Formula; Space group; Functional; Remark; Result
gallium mononitride; -; GGA-PBE; -; "cell volume V 47.16 Å³; number of formula units Z 2; volume per atom 11.79 Å³"
PI3; R-3; PBE+D3(BJ); -; cell volume (hexagonal axes, Z = 6) 867.2 Å³
Cu3Pt2; C2/m; LDA; -; "unit cell volume 127.0 Å³; number of atoms in the cell 10; volume per atom 12.70 Å³"
rock-salt lanthanum mononitride; Fm-3m; r²SCAN; -; unit cell volume (Z = 4) 148.9 Å³
CrCuTe8Ti3; R3m; GGA-PBEsol; -; conventional cell volume (hexagonal axes, 39 atoms) 981.8 Å³
AlB2LuO6; R-3; r²SCAN; -; "unit cell volume (hexagonal axes, 30 atoms) 285.1 Å³; volume per atom 9.504 Å³"
PtAuMgAg; P2/m; GGA-PBEsol; -; unit cell volume (8 atoms) 130.1 Å³
Bi2InO6Sc; R3; MACE-MPA-0 (machine-learned potential); -; "unit cell volume (hexagonal axes) 438.2 Å³; number of formula units Z 3"
LaO2Zn; P4/mmm; GGA-PBE; -; volume of the conventional unit cell (4 atoms) 56.62 Å³
Ba2WO5; Pnma; r²SCAN; -; "unit cell volume 491.0 Å³; number of atoms in the cell 32; volume per atom 15.34 Å³"
Pb4S3Te; Pm-3m; PW91; -; "cell volume V 234.1 Å³; number of atoms in the cell 8"
Ni3PtSi4; Pm; revPBE; -; "unit cell volume (8 atoms) 105.6 Å³; volume per atom 13.20 Å³"
CaYCuTeSe2; Cmcm; r2SCAN+rVV10; -; "unit cell volume 605.0 Å³; number of formula units Z 4; volume per atom 25.21 Å³"
Bi4O7; P-1; LDA; -; "unit-cell volume (22 atoms) 330.4 Å³; volume per atom 15.02 Å³"
Co3TaZn2; P4/mmm; HSE06; doubtful: the cell isn't fully relaxed; "volume of the conventional unit cell (Z = 1) 83.73 Å³; volume per atom 13.96 Å³"
Nb4S9Ti; P63/mmc; LDA; -; volume of the conventional unit cell (Z = 4) 1002 Å³
CsO6S2; R-3m; r2SCAN+D4; -; unit cell volume (hexagonal axes, 54 atoms) 594.3 Å³
Se5Ti3; C2/c; r²SCAN; -; volume of the unit cell (32 atoms) 669.7 Å³
TlEuI3; Cmcm; r2SCAN+rVV10; -; "volume of the unit cell 823.4 Å³; number of formula units Z 4"
CoCrV2; P4/mmm; GGA-PBEsol; -; "unit cell volume 46.78 Å³; number of atoms in the cell 4"
hafnium monosulfide; F-43m; LDA; -; "volume of the conventional unit cell 173.4 Å³; number of atoms in the cell 8"
Al4CoNi3; Pmmm; MEAM (force field); -; cell volume (8 atoms) 95.16 Å³
NaAlP2O7; P21/c; r2SCAN+rVV10; -; unit-cell volume (44 atoms) 505.6 Å³
Hf2PdAg; Fm-3m; vdW-DF2; -; "conventional cell volume 325.4 Å³; number of formula units Z 4"
HfPtS4; P-3m1; LDA; -; cell volume (6 atoms) 114.8 Å³
AgNbTa; P4/nmm; r2SCAN+SOC; -; "unit cell volume 106.0 Å³; number of atoms in the cell 6"
CdHg4Se5; I-4m2; rev-vdW-DF2; -; "unit cell volume 609.7 Å³; number of formula units Z 2"
CrLi2MnSe4; P2/m; r²SCAN; -; "cell volume 150.2 Å³; number of formula units Z 1"
Ga2InPSb2; P3m1; rMS-RPBEl; -; "cell volume 169.7 Å³; number of formula units Z 1"
layered perovskite strontium pyroniobate; Cmc21; r²SCAN; -; volume of the unit cell (Z = 4) 611.8 Å³
FeNb2O7; P1; r2SCAN+U+rVV10; -; "conventional cell volume 796.2 Å³; number of atoms in the cell 60"
AlO3Sb; R3m; SevenNet-0+D3(BJ) (machine-learned potential); -; cell volume (hexagonal axes, 15 atoms) 168.7 Å³